Computed values

crystal  functional  energy change ΔE on sulphurisation with H$_{2}$S [eV per H₂S]
MnAl$_{2}$O$_{4}$ spinel  r²SCAN+U  -0.41